Computed values

Fe3PdC (No. 221) / PBEsol+DMFT / electronic heat capacity coefficient 95.30 mJ/(mol K²)
La2AlSi (No. 38) / DFT-r2SCAN / hull distance 0.0 meV per atom / cohesive energy E_c 4.70 eV per atom / electronic DOS g(E_F) 0.44 per eV per atom / Sommerfeld parameter γ from the bare DOS at E_F 4.20 mJ/(mol K²) / density 4.99 g/cm^3
La4Ga2N (No. 139) / DFT-r2SCAN / hull distance 81 meV per atom / cohesive energy E_c 4.54 eV per atom / electronic DOS g(E_F) 0.60 per eV per atom / Sommerfeld parameter γ from the bare DOS at E_F 9.94 mJ/(mol K²) / density 5.97 g/cm^3
NiAlPb (F-43m) / PBEsol+DMFT / electronic heat capacity coefficient 2.607 mJ/(mol K²)
Cu2SnTe3 (Imm2) / r²SCAN+rVV10 / heat capacity at constant volume (50 K) 67.2 J/(mol K) / heat capacity at constant volume (100 K) 114.6 J/(mol K) / heat capacity at constant volume (200 K) 139.2 J/(mol K) / heat capacity at constant volume (298 K) 144.6 J/(mol K) / heat capacity at constant volume (600 K) 148.2 J/(mol K) / heat capacity at constant volume (1000 K) 149.4 J/(mol K)
PrPtAl (No. 62) / DFT-r2SCAN (remark: 4f levels left out) / hull distance 0.0 meV per atom / electronic DOS g(E_F) 0.60 per eV per atom / Sommerfeld parameter γ from the bare DOS at E_F 4.23 mJ/(mol K²) / density 9.44 g/cm^3 / SOC-corrected formation energy -1.098 eV per atom
LiSn2Br6 (No. 58) / r²SCAN+rVV10 / hull distance 72 meV per atom / cohesive energy E_c 2.89 eV per atom / electronic DOS g(E_F) 0.32 per eV per atom / Sommerfeld parameter γ from the bare DOS at E_F 6.75 mJ/(mol K²) / density 4.36 g/cm^3 / SOC-corrected formation energy -0.941 eV per atom
Cu3SbSe3 (No. 62) / DFT-r2SCAN / heat capacity at constant volume (50 K) 78.4 J/(mol K) / heat capacity at constant volume (100 K) 131.6 J/(mol K) / heat capacity at constant volume (200 K) 161.0 J/(mol K) / heat capacity at constant volume (298 K) 168.7 J/(mol K) / heat capacity at constant volume (600 K) 172.9 J/(mol K) / heat capacity at constant volume (1000 K) 174.3 J/(mol K)
a-Ge-Se-Te (36 at.% Se and 21 at.% Te, balance Ge) / r²SCAN+rVV10 (remark: a learned potential made the glass) / phonon entropy S_ph (T = 300 K) 5.09 k_B per atom / zero-point energy (ZPE) 24.6 meV per atom
Ta2Se3S (P-1) / r²SCAN+rVV10 / hull distance 35 meV per atom / cohesive energy E_c 5.62 eV per atom / electronic DOS g(E_F) 0.50 per eV per atom / Sommerfeld parameter γ from the bare DOS at E_F 7.02 mJ/(mol K²) / density 7.96 g/cm^3 / SOC-corrected formation energy -0.969 eV per atom
La6Ag5Sb (Immm) / DFT-r2SCAN / hull distance 55 meV per atom / cohesive energy E_c 3.80 eV per atom / electronic DOS g(E_F) 0.94 per eV per atom / Sommerfeld parameter γ from the bare DOS at E_F 26.6 mJ/(mol K²) / density 7.30 g/cm^3 / SOC-corrected formation energy -0.426 eV per atom
Ni7Pb (No. 187) / PBEsol+DMFT / electronic heat capacity coefficient 108.32 mJ/(mol K²)
(10-10)-oriented Ti6Pb2O surface (No. 164), 10.3 Å slab / PBEsol+DMFT / electronic heat capacity coefficient 32.553 mJ/(mol K²)
CrFe2B4 (Immm) / DFT-r2SCAN / hull distance 10 meV per atom / cohesive energy E_c 5.66 eV per atom / electronic DOS g(E_F) 0.29 per eV per atom / Sommerfeld parameter γ from the bare DOS at E_F 4.76 mJ/(mol K²) / density 6.24 g/cm^3
Co5Pt (No. 65) / r²SCAN, harmonic, at constant volume / r2SCAN harmonic phonon heat capacity at 298 K 139.2 J/(mol K)
Ca2CuF8 (No. 12), +1% biaxial strain parallel to (010) / PBEsol+DMFT / electronic heat capacity coefficient 42.41 mJ/(mol K²)
Sr3Rh2Pd2Sb4 (P-3m1) / r²SCAN+rVV10 / hull distance 82 meV per atom / cohesive energy E_c 4.23 eV per atom / electronic DOS g(E_F) 0.50 per eV per atom / Sommerfeld parameter γ from the bare DOS at E_F 13.0 mJ/(mol K²) / density 6.81 g/cm^3 / SOC-corrected formation energy -0.815 eV per atom
Na2CeInSe4 (No. 10) / r²SCAN+rVV10 / hull distance 40 meV per atom / cohesive energy E_c 3.95 eV per atom / electronic DOS g(E_F) 0.32 per eV per atom / Sommerfeld parameter γ from the bare DOS at E_F 6.08 mJ/(mol K²) / density 5.01 g/cm^3
TaFeRh2 (No. 123), using the TaRuRh2 cell parameters / PBEsol+DMFT / electronic heat capacity coefficient 36.608 mJ/(mol K²)
Cu2HgSiSe4 (I-42m) / DFT-r2SCAN / heat capacity at constant volume (50 K) 76.8 J/(mol K) / heat capacity at constant volume (100 K) 134.4 J/(mol K) / heat capacity at constant volume (200 K) 175.2 J/(mol K) / heat capacity at constant volume (298 K) 187.2 J/(mol K) / heat capacity at constant volume (600 K) 196.0 J/(mol K) / heat capacity at constant volume (1000 K) 198.4 J/(mol K)
YMgIn (P-62m) / DFT-r2SCAN / hull distance 0.0 meV per atom / cohesive energy E_c 3.27 eV per atom / electronic DOS g(E_F) 0.13 per eV per atom / Sommerfeld parameter γ from the bare DOS at E_F 0.93 mJ/(mol K²) / density 4.97 g/cm^3
Y2Pt3AlSi4 (No. 115) / DFT-r2SCAN / hull distance 9 meV per atom / cohesive energy E_c 5.82 eV per atom / electronic DOS g(E_F) 0.26 per eV per atom / Sommerfeld parameter γ from the bare DOS at E_F 6.1 mJ/(mol K²) / density 8.73 g/cm^3 / SOC-corrected formation energy -1.063 eV per atom
GdTa7O19 (No. 188) / r²SCAN, quasi-harmonic to first order, at constant pressure, with the electrons' part, if any / C_p(300 K) from r2SCAN 508 J/(mol K)
NaAg3S2 (Fd-3m) / DFT-r2SCAN / heat capacity at constant volume (50 K) 70.8 J/(mol K) / heat capacity at constant volume (100 K) 108.6 J/(mol K) / heat capacity at constant volume (200 K) 135.6 J/(mol K) / heat capacity at constant volume (298 K) 142.8 J/(mol K) / heat capacity at constant volume (600 K) 147.6 J/(mol K) / heat capacity at constant volume (1000 K) 148.8 J/(mol K)